At the DFT (PBEsol) level, Y₂S₂Te (No. 164) shows a reciprocal of the direction-averaged inverse hole effective mass of 0.356 m0, a Hill shear modulus of 25.03 GPa, a Hill-averaged Young's modulus of 66.72 GPa, a single-crystal elastic constant C11 of 93.98 GPa and a single-crystal elastic constant C12 of 59.35 GPa.

At the rVV10 level, C₄H₈N₃O₄P (No. 1) (remark: doubtful) shows a reciprocal of the direction-averaged inverse hole effective mass of 5.474 m0.

According to DFT (r2SCAN), Y₂In₃Ga₃As₈ (No. 156) (remark: doubtful: the gap is so narrow that the bands may be inverted) has a reciprocal of the direction-averaged inverse hole effective mass of 0.130 m0.

According to DFT (r2SCAN), Rb₂TeCl₄Br₂ (No. 139) (+1.6% uniaxial strain along [110]) has a reciprocal of the direction-averaged inverse hole effective mass of 1.287 m0, a strain energy of 0.299 meV per atom and a uniaxial stress (tension positive) of 0.243 GPa.

At the r2SCAN+D3(BJ) level, KCaAs (P4/nmm) (remark: doubtful) shows a reciprocal of the direction-averaged inverse hole effective mass of 2.656 m0.

According to DFT (r2SCAN), RbLiH₂Br₂Cl₂ (No. 5) (-2.4% uniaxial strain along [010]) has a reciprocal of the direction-averaged inverse hole effective mass of 1.718 m0.

According to DFT (r2SCAN), Ca₂TiO₄ (No. 91) (remark: doubtful) has a reciprocal of the direction-averaged inverse hole effective mass of 2.174 m0.

According to SCAN, Rb₃TaTe₄ (No. 217) has a reciprocal of the direction-averaged inverse hole effective mass of 0.844 m0.

According to DFT (r2SCAN), In2Ga2AlAs2P3 (Cm) has a reciprocal of the direction-averaged inverse hole effective mass of 0.200 m0, a maximum zone-centre vibrational frequency of the computational cell of 421.6 cm⁻¹ and a mixing enthalpy with respect to Imm2 In₂Ga₂AlP₅ and Imm2 In₂Ga₂AlAs₅ of 3.058 meV per atom.

At the SCAN+rVV10 level, BaPbBiTaO₆ (No. 8) shows a reciprocal of the direction-averaged inverse hole effective mass of 0.512 m0.

According to DFT (r2SCAN), CsRb₃Pd₂H₈ (No. 81) (at 4 GPa) (remark: doubtful) has a reciprocal of the direction-averaged inverse hole effective mass of 7.096 m0.

According to r2SCAN+rVV10, AsSe₂ (No. 12) has a reciprocal of the direction-averaged inverse hole effective mass of 0.429 m0.

At the LAK level, GaB₃NPAs₂ (No. 8) shows a reciprocal of the direction-averaged inverse hole effective mass of 0.283 m0 and a median of the energy distribution of optical transitions of 5.882 eV.

According to DFT (PBEsol), Mg₃ZnSe₃Te (No. 6) has a reciprocal of the direction-averaged inverse hole effective mass of 0.370 m0.

At the mTASK level, SnSi7C8 (R3m) shows a reciprocal of the direction-averaged inverse hole effective mass of 0.548 m0.

At the PBEsol+D3(BJ) level, Li8SnGeO8 (Amm2) shows a reciprocal of the direction-averaged inverse hole effective mass of 1.500 m0.

At the rev-vdW-DF2 level, HfH₂S₂ (No. 12) (on the lattice of HfH2Se2) (remark: doubtful) shows a reciprocal of the direction-averaged inverse hole effective mass of 0.402 m0.

At the rVV10 level, H₂AsPZrO₆ (No. 156) shows a reciprocal of the direction-averaged inverse hole effective mass of 1.912 m0 and a maximum zone-centre vibrational frequency of the computational cell of 2427 cm⁻¹.

According to PBEsol+D3(BJ), C18H16N2O4 (P-1) (at 1.5 GPa) (remark: doubtful) has a reciprocal of the direction-averaged inverse hole effective mass of 5.438 m0.

According to HISS, C₈H₇NO₂ (No. 4) (remark: doubtful) has a reciprocal of the direction-averaged inverse hole effective mass of 2.087 m0.

According to DFT (PBEsol), SrSnO₂ (No. 59) has a reciprocal of the direction-averaged inverse hole effective mass of 1.591 m0.

According to DFT (PBEsol), Y₂S₂Se (No. 71) (on the lattice of Bi2S2Se) (remark: doubtful) has a reciprocal of the direction-averaged inverse hole effective mass of 0.428 m0.

According to DFT (LDA), Ca2Ti2SnO8 (C2/m) (+1.5% uniaxial strain along [001]) has a reciprocal of the direction-averaged inverse hole effective mass of 2.482 m0.

According to mTASK, Sb3O4Br (P4/mmm) has a reciprocal of the direction-averaged inverse hole effective mass of 1.313 m0 and a median of the energy distribution of optical transitions of 6.894 eV.